Nb₂FePdSn₂ [I-42d] was studied in HSE06 + spin-orbit coupling, where its intrinsic thermopower at 600 K with a scattering rate proportional to the density of states equals -468 uV/K and its intrinsic thermopower at 900 K with a scattering rate proportional to the density of states equals -315 uV/K.
Within r2SCAN + spin-orbit coupling, CaCuScTe₃ [P2₁/m] (remark: The undoped crystal's own electrons and holes change the coefficient by 10 μV/K or more up to 10¹⁹ per cm³ at 600 K and up to 10²⁰ at 900 K, and the second set's often at heavier doping and lower temperature too. Those values, of which some even have their sign reversed, hang on the gap, and on giving electrons and holes the same relaxation time. r2SCAN usually makes a gap too narrow. HSE06 gives these bands a gap of 0.70 eV) is found to have an intrinsic thermopower at 300 K with a scattering rate proportional to the density of states of 143 uV/K, an intrinsic thermopower at 600 K with a scattering rate proportional to the density of states of -4 uV/K and an intrinsic thermopower at 900 K with a scattering rate proportional to the density of states of -50 uV/K.
yttrium sesquisulfide (Y₂S₃) [Pnma] was studied in HSE06 + spin-orbit coupling, where its intrinsic thermopower at 900 K with a scattering rate proportional to the density of states equals -725 uV/K.
perovskite lanthanum rhodium oxide was studied in r2SCAN + spin-orbit coupling (remark: The undoped crystal's own electrons and holes change the coefficient by 10 μV/K or more up to 10¹⁸ per cm³ at 600 K and up to 10¹⁹ at 900 K, and the second set's often at heavier doping and lower temperature too. Those values, of which some even have their sign reversed, hang on the gap, and on giving electrons and holes the same relaxation time. r2SCAN usually makes a gap too narrow. HSE06 gives these bands a gap of 2.12 eV), where its intrinsic thermopower at 600 K with a scattering rate proportional to the density of states equals 149 uV/K and its intrinsic thermopower at 900 K with a scattering rate proportional to the density of states equals -75 uV/K.